DFT results

r2SCAN meta-GGA gives FeAu5 (space group P-62m) an interband ε2 (3 eV) of 8.9 and an interband ε2 (5 eV) of 5.7.
r2SCAN meta-GGA gives MoPt6Ga (space group P4/mmm) an interband ε2 (0.5 eV) of 62, an interband ε2 (0.75 eV) of 49, an interband ε2 (1 eV) of 34, an interband ε2 (1.25 eV) of 40, an interband ε2 (1.5 eV) of 40 and an interband ε2 (2 eV) of 38.